Q: What does vdW-DF3-opt1 give for Cu₈SeO₃ (F4̄3m)?
A: The conventional cell volume is 720.6 Å³, the number of formula units Z is 4 and the volume per atom is 15.01 Å³.

Task: estimate the PBEsol result for Ti3Bi2Sb (Cmcm).
Answer: volume of the unit cell 500.8 Å³ and number of formula units Z 4

Task: estimate the r2SCAN result for CeTa₄O₁₂ (I4/mmm).
Answer: unit-cell volume 465.8 Å³, number of formula units Z 2 and volume per atom 13.70 Å³

Task: estimate the optB88-vdW result for AuNi2In (I-4m2).
Answer: unit-cell volume 119.4 Å³, number of formula units Z 2 and volume per atom 14.93 Å³

Q: What does SevenNet-l3i5 (machine-learned potential) give for CdScInO₄ (R3m)?
A: The cell volume V (hexagonal axes) is 298.8 Å³ and the number of atoms in the cell is 21.

Task: estimate the PBE result for PbAs2Ta2O9 (I4/mmm).
Answer: unit-cell volume 362.7 Å³ and number of atoms in the cell 28

Q: What does r2SCAN give for Hf₄NbC₅ (R3̄m)?
A: The unit-cell volume (hexagonal axes, Z = 3) is 366.6 Å³ and the volume per atom is 12.22 Å³.

Task: estimate the r2SCAN+rVV10 result for KCmSe₂ (R3̄m).
Answer: volume of the unit cell (hexagonal axes) 356.5 Å³, number of atoms in the cell 12 and volume per atom 29.71 Å³